Computed values

formula & space group & method & remark & result \\
\hline
BaRuGeO6 & P312 & rSCAN & other calculations of this phase find no net moment & total spin moment 2.00 μB per formula unit \\
monoclinic GeRuSiO$_{6}$ & P2$_{1}$/c, No. 14 & r2SCAN meta-GGA & - & magnetic moment per formula unit 0.00 μB \\
orthorhombic NbW$_{2}$B$_{4}$ & Immm, No. 71 & DFT (PBE) & - & net magnetic moment 0.00 μB per formula unit \\
monoclinic MoNiPd$_{4}$ & P2/m, No. 10 & r2SCAN meta-GGA & - & total spin moment 0.00 μB per formula unit \\
Cs2AgMnCl6 & Fm-3m & r2SCAN+U+rVV10 & - & magnetic moment 4.0 μB per formula unit \\
tetragonal Li$_{2}$Ru$_{2}$Ge$_{2}$B & I4mm, No. 107 & r2SCAN meta-GGA & - & total spin moment per formula unit 0.00 μB \\
La2PdS5 & Pnma & r2SCAN+rVV10 & - & total moment μ$_{tot}$ 0.00 μB per formula unit \\
cubic SrZn$_{3}$Ti$_{4}$O$_{12}$ & Im-3, No. 204 & r2SCAN meta-GGA & - & total magnetic moment 0.00 μB per formula unit \\
hexagonal SmNiIn & P-62m, No. 189 & r2SCAN meta-GGA & 4f moments left out & M$_{tot}$ per f.u. 0.00 μ_B \\
orthorhombic Zr$_{4}$CoC$_{2}$ & Cmcm, No. 63 & r2SCAN meta-GGA & - & net magnetic moment 0.00 μB per formula unit \\
orthorhombic chromium(II) fluoride & Pbam, No. 55 & r2SCANh & - & net magnetic moment 0.00 μB per formula unit \\
cubic BaLaGaReO$_{6}$ & P-43m, No. 215 & HSE06 hybrid DFT & - & magnetic moment 1.5 μB per formula unit \\